Computed values

- F6 Na1 Ru1 Tl2 (Fm-3m): r2SCAN meta-GGA splitting between the top valence band and the next same-spin band 0.00 eV
- Cs4 Hf1 Se4 (I-42m): r2SCAN+rVV10 computed band-gap energy 3.10 eV
- Al2 Sr3 Zn9 (Immm): r2SCAN meta-GGA formation energy -0.22 eV/atom
- Mn3 Na1 O12 V4 (C2/m): r2SCAN+U avg. Bader vol. (Na) 7.8 Å3, avg. Bader vol. (Mn) 8.8 Å3, avg. Bader vol. (V) 7.0 Å3, avg. Bader vol. (O) 11.4 Å3
- Ta0.74Te0.26Ox glass: r2SCAN+rVV10 (remark: a learned potential made the glass) constant-volume specific heat (harmonic approximation, 100 K) 0.137 J g⁻¹ K⁻¹, constant-volume specific heat (harmonic approximation, 150 K) 0.198 J g⁻¹ K⁻¹, constant-volume specific heat (harmonic approximation, 200 K) 0.245 J g⁻¹ K⁻¹, constant-volume specific heat (harmonic approximation, 250 K) 0.280 J g⁻¹ K⁻¹, constant-volume specific heat (harmonic approximation, 300 K) 0.307 J g⁻¹ K⁻¹, constant-volume specific heat (harmonic approximation, 400 K) 0.342 J g⁻¹ K⁻¹
- VSeTe (P3m1): rVV10 (remark: doubtful: the cell is unstable against strain in DFT) arithmetic mean of the Voigt and Reuss shear moduli 15.36 GPa, E_Hill 40.19 GPa, C11 68.70 GPa, C12 34.48 GPa, C13 19.59 GPa, C33 43.63 GPa
- Cl1 K3 O1 (Pnma): r2SCAN+rVV10 electron DOS mass mde 0.44 m0, conduction band effective density of states Nc at 300 K 7.2e+18 cm⁻³, energy of the next conduction band above the lowest one 1.32 eV, hole eff. mass 2.6 m0, hole density-of-states effective mass 6.3 m0, effective DOS Nv (T = 300 K) 3.9e+20 cm⁻³
- BaF2(110)/MgB7(011) interface: r2SCAN+rVV10 W_sep 0.935 J/m², shortest interatomic distance across the interface 1.90 Å, interface dipole Δ -1.83 eV
- CoGe2 (Pnnm): r2SCAN meta-GGA ρλ along the worst axis 30.5 ×10⁻¹⁶ Ω m², transport spin polarization Pt 96 %
- NaBr(100)/LaN(100) interface: r2SCAN+rVV10 W_sep 0.321 J/m², shortest interatomic distance across the interface 2.78 Å, interface dipole Δ -0.0264 eV
- Al1 H6 K1 Mn1 (P-6m2): r2SCAN meta-GGA formation energy -0.17 eV/atom
- ordered Mg0.75Zn0.25Te (P-43m), Al-on-Zn substitution: r2SCAN+rVV10 with HSE06 band edges number of unpaired electrons (q = +1) 0.00, number of unpaired electrons (q = 0) 1, number of unpaired electrons (q = -1) 0.00